{"compound": "intermetallic YPtCu", "space_group": "Cmcm", "method": "the RPA on the bulk modulus (on r2SCAN's orbitals)", "bulk modulus by the RPA [GPa]": 112}
{"compound": "GaAlSb₂ (gallium aluminum antimonide)", "space_group": "R3m", "method": "the RPA on the bulk modulus (on r2SCAN's orbitals)", "bulk modulus by the RPA [GPa]": 57.9}